Calculated properties

According to PET-OMat-S (machine-learned potential), Ga2PSb [No. 156] has a unit cell volume of 202.4 Å³ and a number of atoms in the cell of 8.
At the MACE-MPA-0 (machine-learned potential) level, YRhAuCu [No. 47] shows a unit cell volume (Z = 1) of 69.50 Å³.